{"formula": "SrZnO2", "sg": "Pnma", "case": "Al on Zn's site, in the growth that favours it most", "xc": "r2SCAN with HSE06 band edges", "remark": "further charges may be stable", "defect formation energy at the valence band maximum (q = +1) [eV]": -2.29, "defect formation energy at the valence band maximum (q = 0) [eV]": 1.53}
{"formula": "GaLa₃", "sg": "No. 11", "xc": "r²SCAN", "width of the photon-energy range with hyperbolic dispersion [eV]": 0.00, "average imaginary part of the interband relative permittivity (800–2500 nm)": 53}
{"formula": "GaAuTe₂", "sg": "No. 122", "case": "uniaxial strain ∥ [110]: +1.2%", "xc": "r²SCAN", "atomic volume [Å³ per atom]": 30.2}
{"formula": "Be2Sn2As3P", "sg": "C2", "xc": "r²SCAN", "shear modulus μ [GPa]": 49, "Young's modulus of elasticity [GPa]": 119}
{"formula": "Sr3Sn2", "sg": "P4/mbm", "xc": "r²SCAN", "saturation magnetic polarisation J_s [T]": 0.036, "Fermi-level spin polarization [%]": 68}
{"formula": "Ta₂Ca₄O₉", "sg": "No. 14", "case": "F atom occupying an O lattice site, crystallographic site 4e, x/a = 0.2, y/b = 0.7, z/c = 0.63", "xc": "r2SCAN with HSE06 band edges", "remark": "further charges may be stable", "number of unpaired electrons per defect of charge +1": 0.00, "number of unpaired electrons per defect of charge 0": 1}
{"formula": "Mg5Ag4Ge", "sg": "P4/mmm", "xc": "r²SCAN", "reflectance at a wavelength of 450 nm [%]": 80, "reflectance at a wavelength of 550 nm [%]": 83, "reflectance at a wavelength of 633 nm [%]": 76, "reflectance at a wavelength of 650 nm [%]": 75}
{"formula": "MnTa₄", "sg": "No. 87", "xc": "r²SCAN", "remark": "metallic, and in good metals electrons carry most of the heat", "bulk/shear modulus ratio": 3.15, "v_l [km/s]": 4.45, "sound velocity v_T (shear mode) [km/s]": 2.10, "Debye-averaged speed of sound [km/s]": 2.36, "Debye temperature T_D [K]": 276, "κ_min [W/(m K)]": 0.74}